First-principles data

Crystal	Symmetry	Method	Remark	Enthalpy of mixing ΔH<sub>mix</sub> from the Fd-3m end members Zn<sub>2</sub>GeO<sub>4</sub> and Zn<sub>2</sub>SiO<sub>4</sub> [meV atom⁻¹]
Zn<sub>4</sub>SiGeO<sub>8</sub>	F-43m, cubic	WC	doubtful: it includes the strain energy of another functional's geometry	5.160